Computed values

Ga₂La₅Si (No. 140) | DFT (r2SCAN) | average partial charge on lanthanum by Bader partitioning 1.02 e | average partial charge on gallium by Bader partitioning -1.56 e | average partial charge on silicon by Bader partitioning -1.99 e
Au₂Ca₃Sr₂ (No. 12) | DFT (r2SCAN) | average partial charge on strontium by Bader partitioning 1.12 e | average partial charge on calcium by Bader partitioning 0.90 e | average partial charge on gold by Bader partitioning -2.46 e